DFT results

C$_{12}$H$_{11}$NO$_3$ [P-1]
functional: r2SCAN+rVV10
electrons per atom (filled shells, C 2p): 2.7
band centre from the valence band top (filled shells, C 2p): -4.52 eV
electrons per atom (filled shells, H 1s): 0.7
band centre from the valence band top (filled shells, H 1s): -5.28 eV
electrons per atom (filled shells, O 2p): 4.5
band centre from the valence band top (filled shells, O 2p): -3.28 eV

Au$_4$Ca$_{11}$Sn$_9$ [Cmmm]
functional: r²SCAN
electrons per atom (filled shells, Au 5d): 9.8
band centre from the Fermi level (filled shells, Au 5d): -4.99 eV
electrons per atom (filled shells, Sn 5s): 1.7
band centre from the Fermi level (filled shells, Sn 5s): -7.34 eV
electrons per atom (filled shells, Sn 5p): 3.5
band centre from the Fermi level (filled shells, Sn 5p): -2.26 eV

Cs2CdCrCl6 [I4/mmm]
functional: r2SCAN+U+rVV10
electrons per atom (filled shells, Cs 5p): 6.0
band centre from the valence band top (filled shells, Cs 5p): -7.94 eV
electrons per atom (filled shells, Cd 4d): 10
band centre from the valence band top (filled shells, Cd 4d): -8.88 eV
electrons per atom (filled shells, Cr 3d): 4.6
band centre from the valence band top (filled shells, Cr 3d): -2.17 eV

OSb$_2$Se$_2$ [C2/m]
functional: r2SCAN+rVV10
electrons per atom (filled shells, Se 4p): 4.5
band centre from the valence band top (filled shells, Se 4p): -2.16 eV

C$_3$H$_{10}$NBr [P2$_1$/m]
functional: r2SCAN+rVV10
electrons per atom (filled shells, Br 4p): 5.7
band centre from the valence band top (filled shells, Br 4p): -0.29 eV

Al$_4$Ga$_5$Zn$_2$ [P-1]
functional: r²SCAN
electrons per atom (filled shells, Al 3p): 2.1
band centre from the Fermi level (filled shells, Al 3p): -4.75 eV

La$_4$Sc$_2$Y$_5$ [C2/m]
functional: r²SCAN
electrons per atom (filled shells, Sc 3d): 1.6
band centre from the Fermi level (filled shells, Sc 3d): -0.80 eV

GaY$_3$ [Immm]
functional: r²SCAN
electrons per atom (filled shells, Y 4d): 2.0
band centre from the Fermi level (filled shells, Y 4d): -1.19 eV
electrons per atom (filled shells, Ga 4s): 1.2
band centre from the Fermi level (filled shells, Ga 4s): -6.29 eV
electrons per atom (filled shells, Ga 4p): 2.4
band centre from the Fermi level (filled shells, Ga 4p): -1.83 eV

Cu$_2$Si$_2$Ti [I4/mmm]
functional: r²SCAN
electrons per atom (filled shells, Ti 3d): 3.1
band centre from the Fermi level (filled shells, Ti 3d): -2.25 eV
electrons per atom (filled shells, Cu 3d): 9.7
band centre from the Fermi level (filled shells, Cu 3d): -4.66 eV
electrons per atom (filled shells, Si 3p): 3.3
band centre from the Fermi level (filled shells, Si 3p): -4.74 eV

BiF$_4$Tl [P2$_1$/m]
functional: r²SCAN
electrons per atom (filled shells, Bi 6p): 1.0
band centre from the valence band top (filled shells, Bi 6p): -4.31 eV
electrons per atom (filled shells, F 2p): 5.6
band centre from the valence band top (filled shells, F 2p): -2.94 eV

Ag$_3$PS$_3$ [C2/c]
functional: r²SCAN
electrons per atom (filled shells, Ag 4d): 9.8
band centre from the valence band top (filled shells, Ag 4d): -3.50 eV
electrons per atom (filled shells, P 3p): 3.0
electrons per atom (filled shells, S 3p): 4.7
band centre from the valence band top (filled shells, S 3p): -3.34 eV

Ir$_2$MgSn [P4/mmm]
functional: r²SCAN
electrons per atom (filled shells, Ir 5d): 8.4
band centre from the Fermi level (filled shells, Ir 5d): -2.62 eV
electrons per atom (filled shells, Sn 5s): 1.3
band centre from the Fermi level (filled shells, Sn 5s): -8.96 eV
electrons per atom (filled shells, Sn 5p): 2.9
band centre from the Fermi level (filled shells, Sn 5p): -4.67 eV

Pd$_6$Pt$_5$Sn [Cmmm]
functional: r²SCAN
electrons per atom (filled shells, Sn 5p): 2.5
band centre from the Fermi level (filled shells, Sn 5p): -4.60 eV

Ti6RuBi2 [P-62m]
functional: r²SCAN
electrons per atom (filled shells, Bi 6p): 3.8
band centre from the Fermi level (filled shells, Bi 6p): -3.79 eV

BaCa$_2$Sr$_5$ [Pbam]
functional: r²SCAN
electrons per atom (filled shells, Ba 5p): 6.0
band centre from the Fermi level (filled shells, Ba 5p): -14.61 eV

Nb4GaC2S [P-6m2]
functional: r²SCAN
electrons per atom (filled shells, C 2p): 3.2
band centre from the Fermi level (filled shells, C 2p): -4.91 eV
electrons per atom (filled shells, S 3p): 4.5
band centre from the Fermi level (filled shells, S 3p): -5.90 eV

F$_8$Li$_2$Rb$_3$V [P-3m1]
functional: r2SCAN+U
electrons per atom (filled shells, Rb 4p): 6.0
band centre from the valence band top (filled shells, Rb 4p): -9.64 eV
electrons per atom (filled shells, V 3d): 2.9
band centre from the valence band top (filled shells, V 3d): -2.40 eV
electrons per atom (filled shells, F 2p): 5.8
band centre from the valence band top (filled shells, F 2p): -3.98 eV

BaPdUO₆ [P3̄1c, No. 163]
functional: r²SCAN
electrons per atom (filled shells, U 5f): 2.5
band centre from the valence band top (filled shells, U 5f): -2.17 eV
electrons per atom (filled shells, O 2p): 4.7
band centre from the valence band top (filled shells, O 2p): -2.69 eV

Pd5AgGa [P4/mmm]
functional: r²SCAN
electrons per atom (filled shells, Pd 4d): 9.4
band centre from the Fermi level (filled shells, Pd 4d): -2.28 eV
electrons per atom (filled shells, Ag 4d): 9.8
band centre from the Fermi level (filled shells, Ag 4d): -4.27 eV
electrons per atom (filled shells, Ga 4s): 1.2
band centre from the Fermi level (filled shells, Ga 4s): -6.96 eV

AlB2-type CaGa$_2$
functional: r²SCAN
electrons per atom (filled shells, Ga 4s): 1.1
band centre from the Fermi level (filled shells, Ga 4s): -6.72 eV
electrons per atom (filled shells, Ga 4p): 2.6
band centre from the Fermi level (filled shells, Ga 4p): -2.40 eV

AsSnTe$_3$Tl [P2$_1$/m]
functional: r2SCAN+rVV10
electrons per atom (filled shells, Te 5s): 1.8
band centre from the Fermi level (filled shells, Te 5s): -11.28 eV
electrons per atom (filled shells, Te 5p): 4.2
band centre from the Fermi level (filled shells, Te 5p): -2.83 eV

B$_2$BaO$_6$Zn$_2$ [P2$_1$2$_1$2$_1$]
functional: r²SCAN
electrons per atom (filled shells, O 2p): 5.2
band centre from the valence band top (filled shells, O 2p): -2.88 eV

Sr2Ag2BiSb [P-6m2]
functional: r2SCAN+rVV10
electrons per atom (filled shells, Sb 5s): 1.7
band centre from the Fermi level (filled shells, Sb 5s): -9.95 eV
electrons per atom (filled shells, Sb 5p): 4.6
band centre from the Fermi level (filled shells, Sb 5p): -2.75 eV

L12 Co$_3$V
functional: r²SCAN
electrons per atom (filled shells, V 3d): 3.9
band centre from the Fermi level (filled shells, V 3d): -2.85 eV
electrons per atom (filled shells, Co 3d): 7.9
band centre from the Fermi level (filled shells, Co 3d): -2.40 eV

AsPRu [Pmn2$_1$]
functional: r²SCAN
electrons per atom (filled shells, Ru 4d): 7.3
band centre from the valence band top (filled shells, Ru 4d): -2.50 eV
electrons per atom (filled shells, As 4s): 1.6
band centre from the valence band top (filled shells, As 4s): -10.86 eV
electrons per atom (filled shells, As 4p): 3.3
band centre from the valence band top (filled shells, As 4p): -3.46 eV

C$_{12}$H$_9$MnO$_3$S [P2$_1$/m]
functional: r2SCAN+rVV10
electrons per atom (filled shells, Mn 3d): 5.9
band centre from the valence band top (filled shells, Mn 3d): -2.18 eV
electrons per atom (filled shells, H 1s): 0.7
band centre from the valence band top (filled shells, H 1s): -6.21 eV
electrons per atom (filled shells, C 2p): 2.7
band centre from the valence band top (filled shells, C 2p): -5.69 eV

ScAuIn [P-62c]
functional: r²SCAN
electrons per atom (filled shells, In 5p): 2.6
band centre from the Fermi level (filled shells, In 5p): -3.00 eV

Rh3Sb [Pm-3m]
functional: r²SCAN
electrons per atom (filled shells, Rh 4d): 8.3
band centre from the Fermi level (filled shells, Rh 4d): -2.53 eV
electrons per atom (filled shells, Sb 5s): 1.6
band centre from the Fermi level (filled shells, Sb 5s): -10.05 eV
electrons per atom (filled shells, Sb 5p): 3.0
band centre from the Fermi level (filled shells, Sb 5p): -5.03 eV

Ga$_3$PdSc [Pm-3m]
functional: r²SCAN
electrons per atom (filled shells, Ga 4p): 2.1
band centre from the Fermi level (filled shells, Ga 4p): -3.81 eV

O$_{13}$Sr$_5$V$_3$ [P6$_3$/m]
functional: r²SCAN
electrons per atom (filled shells, V 3d): 3.0
band centre from the valence band top (filled shells, V 3d): -2.64 eV
electrons per atom (filled shells, O 2p): 5.0
band centre from the valence band top (filled shells, O 2p): -1.50 eV

RaLa2Cr2TiO9 [Cmmm]
functional: r2SCAN+U
electrons per atom (filled shells, Ti 3d): 1.9
band centre from the valence band top (filled shells, Ti 3d): -4.14 eV
electrons per atom (filled shells, O 2p): 5.0
band centre from the valence band top (filled shells, O 2p): -3.11 eV

Ga$_2$PdRhTi$_2$ [P-6m2]
functional: r²SCAN
electrons per atom (filled shells, Ga 4s): 1.2
band centre from the Fermi level (filled shells, Ga 4s): -7.44 eV
electrons per atom (filled shells, Ga 4p): 2.4
band centre from the Fermi level (filled shells, Ga 4p): -3.36 eV